First-principles data

Compound & Symmetry & System & Theory & Remark & Result & expt. \\
\hline
wolframite-type ScTaO4 & P2/c & Zr on Sc's site & HSE06 & - & full width at half maximum of the emission band at 300 K for hole capture at charge 0 0.68 eV & - \\
La11Mn3C18 & No. 148 & - & r2SCAN & - & main component V_zz of the EFG tensor at Mn 8.19 ×10²¹ V/m²; Mn quadrupolar asymmetry parameter η_Q 0.36; absolute value of eQV_zz/h at the manganese nucleus 65.4 MHz; highest nuclear quadrupole resonance frequency of manganese 19.1 MHz & - \\
K2TiRuO6 & No. 225 & neutral K-site vacancy (VK), supercell of 40 atoms & r2SCAN & - & average DOS within approximately ±0.4 eV of the Fermi level 0.418 states/eV per atom & - \\
BaSrTi2O6 & I4mm & Ti vacancy, in the growth that favours it most & r2SCAN with HSE06 band edges & By its imaginary polar vibration the perfect crystal would distort at 0 K, and these numbers are for the undistorted form & charge-state +2 formation energy (E_F at the VB maximum) 3.38 eV; charge-state +1 formation energy (E_F at the VB maximum) 3.98 eV; charge-state 0 formation energy (E_F at the VB maximum) 4.94 eV; charge-state -1 formation energy (E_F at the VB maximum) 6.10 eV; charge-state -2 formation energy (E_F at the VB maximum) 7.93 eV; charge-state -4 formation energy (E_F at the VB maximum) 9.16 eV & - \\
LuZr & P-6m2 & - & r2SCAN & - & bulk modulus K 70 GPa & - \\
ErFeO3 & Pnma & - & HSE06 & 4f moments left out & maximum magnitude of the atomic-sphere moment μ(Fe) 3.98 μ_B & ordered moment = 4.6 μB (for Fe, 43 K) \\
Sr3Al3Ge2SbO14 & No. 150 & - & r2SCAN & signs depend on the cell's orientation & piezoelectric matrix element d11 (strain-charge form) -4.9 pC/N; piezoelectric matrix element d14 (strain-charge form) -1.1 pC/N & - \\
YAgP2Se6 & No. 163 & - & r2SCAN and r2SCAN+rVV10 & - & static dielectric constant 11.3 & - \\
Ag2BeSnTe4 & No. 121 & - & HSE06+D3 & - & calculated band gap E_g 0.36 eV & - \\
YTi4Co5 & P4/mmm & - & r2SCAN with spin–orbit coupling & - & magnetic anisotropy energy (MAE) -0.044 meV per magnetic atom; net spin magnetization 0.33 T & - \\
KNp4O12 & No. 229 & - & r2SCAN & - & total spin magnetic moment with spin-orbit coupling 0.36 μB per formula unit & - \\
La2NiRh4P3 & No. 115 & - & r2SCAN & - & average atomic basin volume of lanthanum from Bader analysis 19.4 Å³; average atomic basin volume of nickel from Bader analysis 12.2 Å³; average atomic basin volume of rhodium from Bader analysis 17.3 Å³; average atomic basin volume of phosphorus from Bader analysis 16.1 Å³ & - \\
Ag2HgGeTeS3 & Cm & - & r2SCAN+rVV10 and r2SCAN & signs depend on the cell's orientation & piezoelectric matrix element d31 (strain-charge form) 3.4 pC/N; piezoelectric matrix element d32 (strain-charge form) -1.1 pC/N; piezoelectric matrix element d33 (strain-charge form) 0.1 pC/N; piezoelectric matrix element d35 (strain-charge form) -0.6 pC/N & - \\
Y2Hf2O5Se2 & No. 139 & mobile electrons & r2SCAN with spin–orbit coupling & - & thermopower at 600 K for a doping level of 1e+18 cm⁻³ -640 μV/K; thermopower at 600 K for a doping level of 1e+19 cm⁻³ -442 μV/K; thermopower at 600 K for a doping level of 1e+20 cm⁻³ -246 μV/K; thermopower at 600 K for a doping level of 1e+21 cm⁻³ -69 μV/K & - \\
Li10N3I & No. 187 & - & r2SCAN with spin–orbit coupling & - & SOC-induced valence-band spin splitting 9 meV; energy separation of the spin-split conduction bands 0.00 meV & - \\
GaVO3 & P21/m & - & r2SCAN+U & - & m_h* along b 3.9 m_e; hole effective mass along [100] 6.4 m_e & - \\